Computed values

With r2SCAN, Reuss's bound at 300 K, we obtain for monoclinic La$_4$CoNi [P2$_1$/m] a Reuss bulk modulus K$_R$ at 300 K (r2SCAN) of 38.1 GPa.